MgCdZn2Se4 (I-42m) by r²SCAN+rVV10 and r²SCAN (remark: signs depend on the cell's orientation) -> piezoelectric stress coefficient (e14) 0.17 C/m², piezoelectric stress coefficient (e36) 0.12 C/m²
Ti3VO8 (C222) by r²SCAN+U -> shear modulus 52 GPa
NaCuC2 (P4/mmm) by r²SCAN -> shear modulus 23.2 GPa, Young's modulus 59.9 GPa, Poisson ratio 0.29, density 2.69 g/cm³, hydrostatic bulk modulus 28.8 GPa, universal anisotropy index 25
BaCu2GeS4 (I-42m) by PBEsol -> onset of strong absorption (10 per μm) 1.850 eV, reflectance at 589 nm 32.38 %, refractive index at 589 nm 3.385, extinction coefficient at 193 nm 1.898
Fr2PIBr4 (I4mm) by PBEsol -> volume 40.2 Å³ per atom
Fr2AgAmBr6 (Fm-3m) by r²SCAN+rVV10 -> net moment 0.00 μB per atom
cesium hexafluoroosmate(V) (R-3m), on the lattice of FrOsF6 by HSE06 -> mean distance to the nearest neighbour 2.055 Å
CsK2CrO4 (I-42m) by r²SCAN+U -> magnetisation 0.074 T
C12H6MnN2O4 (C2/c) by r²SCAN+rVV10 shifted to the HSE06 gap -> refractive index at 589 nm (nearly perpendicular to the ab plane) 1.59, refractive index at 589 nm (along b) 1.90, refractive index at 589 nm (at 9° from a) 2.00
La3SnO (Pm-3m), (110) surface by r²SCAN+rVV10 -> work function 2.52 eV
SrMg5Sb4 (P-3m1) by r²SCAN -> energy given off on taking up solid Mg 0.00 eV per Mg atom, mass that the first step takes up as Mg 0.0 %
Ag2TeS3 (Cc), Cl on S's site, site 4a at 0.26 0.46 0.68 by r²SCAN with HSE06 band edges -> zero phonon line (electron capture at charge +1) 1.19 eV, relaxation energy (electron capture at charge +1) 0.59 eV, mean phonon energy (electron capture at charge +1) 20 meV, lower bound on the Huang Rhys factor (electron capture at charge +1) 30.0, classical barrier to nonradiative capture (electron capture at charge +1) 0.15 eV, emission peak if radiative (electron capture at charge +1) 0.59 eV
BaZn3ScGaO7 (P63mc) by r²SCAN -> largest clamped film e31f 1.51 C/m², largest harvesting figure 8.5 GPa
murdochite-type Ni6MnO8 (Fm-3m) by r²SCAN+U -> isochoric specific heat at 298 K 0.542 J/(g K)
LaOH (F-43m) by PBEsol -> energy of formation -2.27 eV per atom
magnesium sesquicarbide (Pnnm), N atom occupying a C lattice site (NC), site 4g at 0.21 0.88 0, in the growth that favours it most by r²SCAN with HSE06 band edges (remark: further charges may be stable) -> formation energy with Fermi level in mid gap 0.98 eV
non-crystalline Si0.77Ca0.23O1.33N0.29 by r²SCAN+rVV10 (remark: a learned potential made the glass; this method failed its lab check; its conductivities tend to be low) -> Allen-Feldman thermal conductivity (600 K) 1.06 W/(m K)
tetragonal LaOF (100)/yellow TlI (010) interface by r²SCAN+rVV10 with HSE06 band edges -> valence offset (film less substrate) -1.90 eV
Ru5Rh2Al7 (P2/m), Sn atom occupying an Al lattice site (SnAl) (site 3 of 4), 1 in 14 by TASK -> density of states within about 0.4 eV of the Fermi level 0.499 states/eV per atom
Sn2As2Te5 (Cm), on the lattice of Sn2Sb2Te5 by PBEsol -> lowest optical phonon at the zone centre (negative if imaginary) -81.77 cm⁻¹
KCoO2 (P4/nmm), at 300 K by r²SCAN+U -> frequency below which heat is carried (50%) 71 cm-1, frequency below which heat is carried (90%) 339 cm-1
ZnAlAsS (Pmn21) by r²SCAN+rVV10 -> hole mass in the lightest direction 0.17 mₑ, hole mass in the heaviest direction 24.46 mₑ, distance from the holes' edge to the other spin's 0.00 eV, holes' distance to the next band at their edge 0.93 eV
Y2Pt2Si3 (Cmcm) by r²SCAN -> bulk modulus 141 GPa
CaPtAu (Imma) by r²SCAN -> elastic constant (C44) 64.5 GPa, elastic constant (C55) 60.9 GPa, elastic constant (C66) 35.3 GPa